DFT results

- magnesium selenide (MgSe) (R3m, rhombohedral): r²SCAN+rVV10 shifted to the HSE06 gap onset of direct absorption at 1 per μm 3.72 eV, computed onset above band gap 0.05 eV, onset of direct absorption at 10 per μm 4.83 eV, direct absorption at 589 nm 0.00 per μm, efficiency of an ideal solar cell 0.5 μm thick by direct absorption 0.5 %
- Mg5Te4S (I-4m2, tetragonal): r²SCAN+rVV10 shifted to the HSE06 gap onset of direct absorption at 1 per μm 3.14 eV, computed onset above band gap 0.08 eV, onset of direct absorption at 10 per μm 4.25 eV, direct absorption at 589 nm 0.00 per μm, efficiency of an ideal solar cell 0.5 μm thick by direct absorption 3.1 %
- PtN2S2 (C2/m, monoclinic): r²SCAN+rVV10 shifted to the HSE06 gap onset of direct absorption at 1 per μm 2.79 eV, computed onset above band gap 0.12 eV, onset of direct absorption at 10 per μm 2.84 eV, direct absorption at 589 nm 0.00 per μm, efficiency of an ideal solar cell 0.5 μm thick by direct absorption 6.8 %
- AgTaO(SeO3)2 (Cmcm, orthorhombic): r²SCAN+rVV10 shifted to the HSE06 gap onset of direct absorption at 1 per μm 3.75 eV, computed onset above band gap 0.05 eV, onset of direct absorption at 10 per μm 5.08 eV, direct absorption at 589 nm 0.00 per μm, efficiency of an ideal solar cell 0.5 μm thick by direct absorption 0.4 %
- Ba2SnS3F2 (Pnma, orthorhombic): r²SCAN shifted to the HSE06 gap onset of direct absorption at 1 per μm 3.47 eV, computed onset above band gap 0.01 eV, onset of direct absorption at 10 per μm 4.04 eV, direct absorption at 589 nm 0.00 per μm, efficiency of an ideal solar cell 0.5 μm thick by direct absorption 1.4 %
- titanium fluoride (TiF4) (Pnma, orthorhombic): r²SCAN+rVV10 shifted to the HSE06 gap onset of direct absorption at 1 per μm 6.93 eV, computed onset above band gap 0.47 eV, onset of direct absorption at 10 per μm 7.04 eV, direct absorption at 589 nm 0.00 per μm, efficiency of an ideal solar cell 0.5 μm thick by direct absorption 0.0 %
- C30H48O (P1): r²SCAN+rVV10 shifted to the HSE06 gap onset of direct absorption at 1 per μm 6.00 eV, computed onset above band gap 0.94 eV, onset of direct absorption at 10 per μm 6.06 eV, direct absorption at 589 nm 0.00 per μm, efficiency of an ideal solar cell 0.5 μm thick by direct absorption 0.0 %
- cesium potassium hafnium sulfide (CsKHfS3) (C2/c, monoclinic): r²SCAN+rVV10 shifted to the HSE06 gap onset of direct absorption at 1 per μm 3.35 eV, computed onset above band gap 0.14 eV, onset of direct absorption at 10 per μm 3.71 eV, direct absorption at 589 nm 0.00 per μm, efficiency of an ideal solar cell 0.5 μm thick by direct absorption 1.9 %
- C13H18BrNO (P21): r²SCAN+rVV10 shifted to the HSE06 gap onset of direct absorption at 1 per μm 5.10 eV, computed onset above band gap 0.04 eV, onset of direct absorption at 10 per μm 5.19 eV, direct absorption at 589 nm 0.00 per μm, efficiency of an ideal solar cell 0.5 μm thick by direct absorption 0.0 %
- Ca3N2 (P-3m1): r²SCAN shifted to the HSE06 gap onset of direct absorption at 1 per μm 2.98 eV, computed onset above band gap 0.16 eV, onset of direct absorption at 10 per μm 3.10 eV, direct absorption at 589 nm 0.00 per μm, efficiency of an ideal solar cell 0.5 μm thick by direct absorption 4.6 %
- magnesium niobium vanadium oxide (Mg2NbVO6) (R3, rhombohedral): r²SCAN+U shifted to the HSE06 gap onset of direct absorption at 1 per μm 2.97 eV, computed onset above band gap 0.13 eV, onset of direct absorption at 10 per μm 3.69 eV, direct absorption at 589 nm 0.00 per μm, efficiency of an ideal solar cell 0.5 μm thick by direct absorption 4.1 %
- sodium barium chromium chloride (NaBaCrCl6) (P312, trigonal): r²SCAN+U+rVV10 shifted to the HSE06 gap onset of direct absorption at 1 per μm 4.26 eV, computed onset above band gap 0.08 eV, onset of direct absorption at 10 per μm 4.56 eV, direct absorption at 589 nm 0.00 per μm, efficiency of an ideal solar cell 0.5 μm thick by direct absorption 0.0 %
- potassium zinc palladium oxide (K2ZnPd2O6) (C2/m, monoclinic): r²SCAN shifted to the HSE06 gap onset of direct absorption at 1 per μm 3.09 eV, computed onset above band gap 0.02 eV, onset of direct absorption at 10 per μm 3.56 eV, direct absorption at 589 nm 0.00 per μm, efficiency of an ideal solar cell 0.5 μm thick by direct absorption 3.6 %
- radium lead fluoride (Ra2PbF6) (Immm, orthorhombic): r²SCAN shifted to the HSE06 gap onset of direct absorption at 1 per μm 6.66 eV, computed onset above band gap 0.45 eV, onset of direct absorption at 10 per μm 6.91 eV, direct absorption at 589 nm 0.00 per μm, efficiency of an ideal solar cell 0.5 μm thick by direct absorption 0.0 %
- C16H13N3O (Pc, monoclinic): r²SCAN+rVV10 shifted to the HSE06 gap onset of direct absorption at 1 per μm 3.46 eV, computed onset above band gap 0.04 eV, onset of direct absorption at 10 per μm 3.70 eV, direct absorption at 589 nm 0.00 per μm, efficiency of an ideal solar cell 0.5 μm thick by direct absorption 1.4 %
- Cr4O(PO4)2 (P21/c, monoclinic): r²SCAN+U shifted to the HSE06 gap onset of direct absorption at 1 per μm 3.52 eV, computed onset above band gap 0.04 eV, onset of direct absorption at 10 per μm 3.80 eV, direct absorption at 589 nm 0.00 per μm, efficiency of an ideal solar cell 0.5 μm thick by direct absorption 1.2 %